Computed values

| Formula | Symmetry | Method | Result |
|---|---|---|---|
| Au11Be6AgO24 | P-1 | r2SCAN+rVV10 | unit cell volume 505.7 Å³; number of atoms in the cell 42 |
| TiNbGe2Si2 | F222 | PET-MAD-S 1.6 (machine-learned potential) | unit cell volume 362.8 Å³; number of atoms in the cell 24; volume per atom 15.12 Å³ |
| MoW3C4 | P-6m2 | DFT (r2SCAN) | unit cell volume 83.20 Å³; number of atoms in the cell 8 |
| InGaSb2 | R3m | PET-MAD-S 1.6 (machine-learned potential) | unit cell volume (hexagonal axes) 767.4 Å³; number of formula units Z 6 |
| AlGaIn2Se6 | Cm | MACE-MPA-0+D3(BJ) (machine-learned potential) | unit cell volume 485.8 Å³; number of formula units Z 2 |
| BiLiO3 | R-3c | DFT (PBE) | unit cell volume (hexagonal axes, Z = 6) 372.8 Å³ |
| rock salt NpP | - | r2SCAN+rVV10 | unit cell volume 188.0 Å³; number of formula units Z 4 |
| GeS2 | I-42d | TPSSh | unit cell volume 282.4 Å³; number of formula units Z 4 |
| GeSi2C2 | R3m | rev-vdW-DF2 | unit cell volume (hexagonal axes) 397.9 Å³; number of formula units Z 6 |
| GaAlPt10As2 | I4/mmm | SevenNet-l3i5 (machine-learned potential) | unit cell volume 452.0 Å³; number of formula units Z 2; volume per atom 16.14 Å³ |
| ZnMgSiO4 | P4122 | hybrid DFT (HSE06) | unit cell volume 266.6 Å³; number of atoms in the cell 28 |
| W2ReO9 | Cmmm | DFT (PBEsol) | unit cell volume 358.8 Å³; number of formula units Z 2 |